Calculated properties

Q: What does r2SCAN give for Zr2CuGe in P21/m (remark: metallic, and in good metals electrons carry most of the heat)?
A: The B/G ratio is 1.98, the longitudinal sound velocity is 5.58 km s⁻¹, the transverse sound velocity is 3.07 km s⁻¹, the v$_m$ is 3.42 km s⁻¹, the θ$_{Debye}$ is 386 K and the amorphous limit of the lattice thermal conductivity is 0.94 W/m·K.

Task: estimate the r2SCAN result for Al$_2$Y$_2$La in P4/mbm (remark: metallic, and in good metals electrons carry most of the heat).
Answer: B/G ratio 1.56, longitudinal sound velocity 4.68 km s⁻¹, transverse sound velocity 2.75 km s⁻¹, v$_m$ 3.05 km s⁻¹, θ$_{Debye}$ 302 K and amorphous limit of the lattice thermal conductivity 0.63 W/m·K